First-principles data

Within r2SCAN+rVV10 with HSE06 band edges, V_S in ordered ZrSe1.5S0.5 (No. 31) (remark: further charges may be stable) is found to have a zero-phonon line (ZPL) for hole capture at q = +1 of 0.85 eV, a reorganization energy for hole capture by the q = +1 defect of 0.18 eV, a PL band maximum ħω_max for radiative capture of a VBM hole in charge state +1 of 0.67 eV and a photoluminescence linewidth at 300 K for recombination of a valence-band hole with the defect in charge state +1 of 0.23 eV.
Within r2SCAN with HSE06 band edges, V_O in SrAu2O4 (No. 88) is found to have a zero-phonon line (ZPL) for hole capture at q = -1 of 2.47 eV, a reorganization energy for hole capture by the q = -1 defect of 0.36 eV, an average phonon energy for hole capture in charge state -1 of 41 meV, a lower bound on the Huang–Rhys factor S for hole capture in charge state -1 of 8.7, a classical activation energy for non-radiative capture of a hole by the defect with charge -1 of 3.11 eV and a PL band maximum ħω_max for radiative capture of a VBM hole in charge state -1 of 2.11 eV.